crystal; symmetry; functional; remark; net spin moment [μ_B/atom]
FeHfZrS5; #12; HSE06+D3; -; 0.00
Ti6Mn5In; #71; r²SCAN; -; 0.56
Ru2Co; #15; HSE06; doubtful: the cell isn't fully relaxed; 0.73
Hf3Co; #63; r²SCAN; -; 0.00